DFT results

EAM (force field) gives Cu4Ni (#84) a cell volume (Z = 4) of 234.7 Å³.

PET-MAD-S 1.6 (machine-learned potential) gives AsBa4BiHg2Sb2 (#6) a cell volume of 369.2 Å³, a number of formula units Z of 1 and a volume per atom of 36.92 Å³.

DFT-PBEsol gives Co2Si2TaTi (#31) a cell volume (Z = 2) of 153.4 Å³ and a volume per atom of 12.79 Å³.

DFT-r2SCAN predicts that fluorite-type H2La (#225) has a cell volume of 181.8 Å³ and a number of formula units Z of 4.

SevenNet-0 (machine-learned potential) gives Rb3YBr6 (R-3) a cell volume (hexagonal axes) of 1260 Å³, a number of formula units Z of 3 and a volume per atom of 42.01 Å³.

DFT-r2SCAN predicts that ClFNa2O4 (#46) has a cell volume (Z = 4) of 451.5 Å³.

DFT-PBE gives Cr4CuInS8 (#216) a cell volume (Z = 4) of 1037 Å³ and a volume per atom of 18.53 Å³.

DFT-r2SCAN gives Cu4MgY (#216) a cell volume (24 atoms) of 368.4 Å³ and a volume per atom of 15.35 Å³.

r2SCAN+rVV10 gives P4Se3 (#166) a cell volume (hexagonal axes, 21 atoms) of 431.9 Å³ and a volume per atom of 20.57 Å³.

DFT-r2SCAN predicts that AsNiRh (#129) has a cell volume of 84.72 Å³, a number of atoms in the cell of 6 and a volume per atom of 14.12 Å³.

DFT-PBEsol predicts that Al4Ni5Zr (#123) has a cell volume (10 atoms) of 124.9 Å³ and a volume per atom of 12.49 Å³.

rMS-RPBEl gives GaLuNi4 (#216) a cell volume (Z = 4) of 315.9 Å³.

DFT-PBEsol gives CuO3Ti (#2) a cell volume of 104.6 Å³, a number of formula units Z of 2 and a volume per atom of 10.46 Å³.

DFT-r2SCAN predicts that BaGaIrSr (#160) has a cell volume (hexagonal axes) of 420.9 Å³ and a number of atoms in the cell of 12.

optB86b-vdW predicts that Co2Sb2VW (#115) has a cell volume of 100.6 Å³ and a number of formula units Z of 1.

DFT-PBEsol gives CaIrZn2 (#63) a cell volume of 290.3 Å³ and a number of formula units Z of 4.